According to r²SCAN, SrRuF6 (P-1) has a unit-cell volume of 102.7 Å³ and a number of formula units Z of 1.
According to GGA-PBE, orthorhombic VCrB₃ (Cmcm) has a unit-cell volume of 160.8 Å³ and a number of formula units Z of 4.
According to GGA-PBEsol, trigonal CoCu₂Al₃ (P3m1) has a unit-cell volume (6 atoms) of 77.71 Å³.
According to GGA-PBEsol, monoclinic FeRuCo₁₆ (C2/m) has a unit-cell volume of 383.8 Å³ and a number of formula units Z of 2.
At the r2SCAN+D3(BJ) level, trigonal Li₂HfBr₆ (P-31m) shows a unit-cell volume (9 atoms) of 239.3 Å³ and a volume per atom of 26.58 Å³.
According to HSE, orthorhombic Ta₂TiMo₅ (Fmmm) has a unit-cell volume of 510.5 Å³ and a number of formula units Z of 4.
At the MACE-MPA-0 (machine-learned potential) level, CuAu-ordered In₀.₅Ga₀.₅P (P-4m2) shows a unit-cell volume (4 atoms) of 95.10 Å³.
According to r²SCAN, Zr5AgSn3 (P63/mcm) has a unit-cell volume (Z = 2) of 391.5 Å³.
According to HSE, monoclinic Li₅TiAs₃ (C2/c) has a unit-cell volume (Z = 4) of 647.3 Å³.
At the r2SCAN+rVV10 level, monoclinic K₃GdCl₆ (P2₁/c) shows a unit-cell volume of 605.8 Å³ and a number of atoms in the cell of 20.
According to GGA-PBEsol, cubic Li₂AgIn (F-43m) has a unit-cell volume of 272.1 Å³ and a number of formula units Z of 4.
At the r2SCAN+rVV10 level, rhombohedral Cs₂Cu₃SnF₁₂ (R-3m) shows a unit-cell volume (hexagonal axes) of 871.6 Å³, a number of formula units Z of 3 and a volume per atom of 16.14 Å³.
According to r2SCAN+U+rVV10, monoclinic KMn₄O₈ (C2/m) has a unit-cell volume of 370.2 Å³, a number of formula units Z of 2 and a volume per atom of 14.24 Å³.
According to GGA-PBEsol, orthorhombic Pt₃RuNi₄ (Pmm2) has a unit-cell volume (Z = 1) of 101.4 Å³.
At the MACE-MPA-0+D3(BJ) (machine-learned potential) level, trigonal Ba₃HfSnPbO₉ (P3m1) shows a unit-cell volume (15 atoms) of 225.1 Å³.
According to LDA, double perovskite Sr₂AlNbO₆ has a unit-cell volume of 454.7 Å³ and a number of formula units Z of 4.
At the r²SCAN level, trigonal Ti₃MoCu₂ (P-3m1) shows a unit-cell volume (Z = 1) of 88.21 Å³ and a volume per atom of 14.70 Å³.
At the r2SCAN+rVV10 level, rhombohedral Tl₇Sm₆SnSe₁₄ (R-3) shows a unit-cell volume (hexagonal axes) of 4968 Å³ and a number of atoms in the cell of 168.
According to HSE, orthorhombic Bi₂SbSe₄ (Imma) has a unit-cell volume of 821.5 Å³, a number of atoms in the cell of 28 and a volume per atom of 29.34 Å³.
According to r²SCAN, HfZrTlB2 (P-3m1) has a unit-cell volume (Z = 2) of 154.2 Å³.
According to PET-OMAD-S (machine-learned potential), NaCl-type KBr has a unit-cell volume of 280.9 Å³ and a number of atoms in the cell of 8.
According to PBE+D3(BJ), trigonal ZrSeTe (P3m1) has a unit-cell volume of 79.38 Å³ and a number of atoms in the cell of 3.
At the r²SCAN level, monoclinic Ti₃Rh₆Fe₂Ni (C2/m) (remark: doubtful) shows a unit-cell volume of 328.6 Å³ and a number of formula units Z of 2.
According to GGA-PBE, epsilon-TiH2 (I4/mmm) has a unit-cell volume (6 atoms) of 43.08 Å³.